| compound | space group | theory | TD-DFT reflectivity R at λ = 58.4 nm [%] | TD-DFT reflectivity R at λ = 30.4 nm [%] | TD-DFT optical penetration depth δp at λ = 58.4 nm [nm] | TD-DFT optical penetration depth δp at λ = 30.4 nm [nm] |
|---|---|---|---|---|---|---|
| GeNb₂O₇ | C2/c, monoclinic | LDA | 12.3 | 1.46 | 6.9 | 10.7 |